Computed values

- rhombohedral ZnAlAsS (R3m, #160), As-on-S antisite defect (As_S): DD-RSH-CAM (remark: further charges may be stable) E(−1/0) - E_VBM 0.33 eV, E_CBM - E(−1/0) 2.31 eV
- TiSi2-type TiGe2: r2SCAN λe-ph 0.30, relative contribution of the three lowest phonon branches to λ 21 %, SC transition temperature (Tc) 0.00 K, anisotropic superconducting transition temperature 0.00 K, renormalized Sommerfeld coefficient γ0(1 + λep) 3.0 mJ/(K² mol of formula units), DOS at EF summed over both spin channels 0.32 per eV per atom
- orthorhombic La7GeP5 (Cmcm, #63): r2SCAN+rVV10 C11 122 GPa, C12 52.0 GPa, C13 35.4 GPa, C22 106 GPa, C23 47.7 GPa, C33 103 GPa
- Ca2MgNi4Sb3 (P-4m2): r2SCAN mass density 6.12 g/cm^3
- monoclinic ScZn11Ge (C2/m, #12): r2SCAN Bader volume averaged over Sc sites 13.2 Å3, Bader volume averaged over Zn sites 15.0 Å3, Bader volume averaged over Ge sites 19.1 Å3
- Ba2Au7Zn (P-4m2): r2SCAN per-atom electron population of the occupied Ba(5p) states 6.0, centroid of the occupied Ba 5p PDOS (EF = 0) -13.80 eV, per-atom electron population of the occupied Au(5d) states 9.8, centroid of the occupied Au 5d PDOS (EF = 0) -4.33 eV, per-atom electron population of the occupied Zn(3d) states 10, centroid of the occupied Zn 3d PDOS (EF = 0) -7.52 eV
- TaZr2MoP4 (Pmm2): PET-OMat-S (machine-learned potential) lowest optical-branch frequency at the BZ center (negative for an imaginary mode) 70.70 cm⁻¹
- A-type La2O3, vacancy–Ge defect pair (V_O–Ge_La): HSE06 metastable E(−1/0) - E_VBM 3.88 eV, metastable E_CBM - E(−1/0) 1.42 eV, metastable E(−2/−1) - E_VBM 4.42 eV, metastable E_CBM - E(−2/−1) 0.89 eV, metastable E(−3/−2) - E_VBM 4.17 eV, metastable E_CBM - E(−3/−2) 1.14 eV
- monoclinic Zn4(P2S6)3 (C2/m, #12), conduction electrons: r2SCAN + SOC thermoelectric power (TEP) at 900 K with doping of 1e+18 per cubic centimetre -688 μV K⁻¹, thermoelectric power (TEP) at 900 K with doping of 1e+19 per cubic centimetre -490 μV K⁻¹, thermoelectric power (TEP) at 900 K with doping of 1e+20 per cubic centimetre -290 μV K⁻¹, thermoelectric power (TEP) at 900 K with doping of 1e+21 per cubic centimetre -75 μV K⁻¹
- triclinic BaCuP2O7 (P-1, #2), at 600 K: r2SCAN frequency at 50% cumulative lattice thermal conductivity 57 cm⁻¹, frequency at 90% cumulative lattice thermal conductivity 518 cm⁻¹
- hexagonal SrPtSb (P-6m2, #187): PBEsol + SOC ħω_max 25 meV
- Ca2InGa (Fm-3m), spin-orbit: if heavy: r2SCAN with the coupling to phonons Sommerfeld coefficient γ (r2SCAN, SOC-corrected where applicable) 7.13 mJ/(mol K²)
- W2Al (P-3m1), (10-11) surface: r2SCAN surface formation energy 2.8 J/m²
- triclinic CuCdHgAs2O8 (P1, #1): HSE06 cell volume per atom 14 Å3/atom
- tetragonal LaRuGe3 (I4mm, #107): r2SCAN rms atomic displacement of lanthanum per Cartesian direction at 0 K 0.036 Å, rms atomic displacement of ruthenium per Cartesian direction at 0 K 0.033 Å, rms atomic displacement of germanium per Cartesian direction at 0 K 0.043 Å
- In3SbTe2 (I4/mmm): r2SCAN+rVV10 per-atom electron population of the occupied In(5s) states 1.4, centroid of the occupied In 5s PDOS (EF = 0) -5.02 eV, per-atom electron population of the occupied In(5p) states 1.6, per-atom electron population of the occupied Sb(5s) states 1.6, centroid of the occupied Sb 5s PDOS (EF = 0) -9.16 eV, per-atom electron population of the occupied Sb(5p) states 3.4
- tetragonal BeZnGe2As4 (I-42m, #121), conduction electrons: HSE06 + SOC peak relaxation-time-normalized power factor at 600 K with S at least 100 μV K⁻¹ in absolute value 9.2 ×10¹⁰ W/(m K² s), peak relaxation-time-normalized power factor at 900 K with S at least 100 μV K⁻¹ in absolute value 22 ×10¹⁰ W/(m K² s)
- rocksalt BaSe, conduction electrons: HSE06 + SOC thermoelectric power (TEP) at 600 K with doping of 1e+18 per cubic centimetre -584 μV K⁻¹, thermoelectric power (TEP) at 600 K with doping of 1e+19 per cubic centimetre -386 μV K⁻¹, thermoelectric power (TEP) at 600 K with doping of 1e+20 per cubic centimetre -197 μV K⁻¹, thermoelectric power (TEP) at 600 K with doping of 1e+21 per cubic centimetre -60 μV K⁻¹
- monoclinic ScTi2NbN4 (P2/m, #10): r2SCAN E_form -1.8 eV/atom
- tetragonal Mg3PdZn2 (P4/mmm, #123): r2SCAN absorption cross section per unit volume of a small sphere in water from 400 to 700 nm 11 μm²/μm³, absorption cross section per unit volume of a small sphere in water from 700 to 1350 nm 1.7 μm²/μm³
- tetragonal Zr2Au3 (P4/nmm, #129): r2SCAN unscreened Drude ħω_p 3.03 eV, minimum unscreened plasma energy over polarizations 1.68 eV, lowest plasmon excitation energy 12.45 eV, solar-weighted absorptance of an optically thick sample 48 %, T_lum (film thickness 10 nm) 19 %, bandwidth of hyperbolic dispersion 0.00 eV
- orthorhombic AgInSnSe4 (Imma, #74), at 300 K: r2SCAN+rVV10 intragrain lattice thermal conductivity along a for a grain size of 100 nm 1.0 W/mK, κL along b in a single 100 nm grain 1.2 W/mK, κL along c in a single 100 nm grain 1.1 W/mK
- Rb2NaAl6F21 (C2), O on F's site, site 4c at 0.03 0.65 0.29: r2SCAN with HSE06 band edges (remark: By its imaginary polar vibration the perfect crystal would distort at 0 K, and these numbers are for the undistorted form) FWHM at 300 K of the luminescence from electron capture by a centre of charge 0 0.99 eV
- Pnma BeAl2O4(100) on top of R-3c LaAlO3(10-11): r2SCAN+rVV10 work of separation 2.25 J/m², shortest distance across the interface 1.76 Å, dipole-induced potential shift at the interface 1.17 eV
- orthorhombic V2TiMoO8 (Cmm2, #35): PET-OMat-S (machine-learned potential) (remark: without LO-TO splitting) ω_max(Γ) 794 cm⁻¹
- orthorhombic CeRhAs (Pnma, #62): r2SCAN rms atomic displacement of cerium per Cartesian direction at 0 K 0.037 Å, rms atomic displacement of rhodium per Cartesian direction at 0 K 0.044 Å, rms atomic displacement of arsenic per Cartesian direction at 0 K 0.043 Å
- Y2Mg3Cu (P63/mmc): r2SCAN nearest-neighbour Mg–Cu distance 2.86 Å, nearest-neighbour Y–Mg distance 3.35 Å
- BaIr2GaP (I4mm), (101) surface, ending in P over Ir: r2SCAN work function 4.5 eV
- TiGeTe6 (C2/m): r2SCAN + SOC (remark: The undoped crystal's own electrons and holes change the coefficient by 10 μV/K or more up to 10¹⁹ per cm³ at 600 K and up to 10²⁰ at 900 K, and the second set's often at heavier doping and lower temperature too. Those values, of which some even have their sign reversed, hang on the gap, and on giving electrons and holes the same relaxation time. r2SCAN usually makes a gap too narrow. HSE06 gives these bands a gap of 0.48 eV) undoped Seebeck coefficient along the best-conducting direction at 300 K 42 μV K⁻¹, undoped Seebeck coefficient along the best-conducting direction at 600 K 29 μV K⁻¹, undoped Seebeck coefficient along the best-conducting direction at 900 K -30 μV K⁻¹, undoped Seebeck coefficient along the second-best conducting direction at 300 K -211 μV K⁻¹, undoped Seebeck coefficient along the second-best conducting direction at 600 K -88 μV K⁻¹, undoped Seebeck coefficient along the second-best conducting direction at 900 K 29 μV K⁻¹
- tetragonal KAuF4 (I4/mcm, #140): r2SCAN rms displacement of K along c at 298 K 0.142 Å, rms displacement of K perpendicular to c at 298 K 0.142 Å, rms displacement of Au along c at 298 K 0.127 Å, rms displacement of Au perpendicular to c at 298 K 0.122 Å, rms displacement of F along c at 298 K 0.181 Å, rms displacement of F perpendicular to c at 298 K 0.173 Å
- monoclinic Y4GeBiTe2 (P2/m, #10): r2SCAN+rVV10 bandwidth of hyperbolic dispersion 0.00 eV, average interband ε₂ between 800 and 2500 nm 2.1
- monoclinic Ca2BiGaO6 (P2_1/c, #14), Si dopant on a Ga site (Si_Ga): DD-RSH-CAM (remark: further charges may be stable) E(0/+1) - E_VBM 3.59 eV, E_CBM - E(0/+1) 0.02 eV